We ran r2SCAN+rVV10 on C12H6F4 [P-1] and found that its ΔE_hull is 440 meV atom⁻¹, its E_coh per atom is 5.20 eV/atom and its density is 1.67 g/cm^3.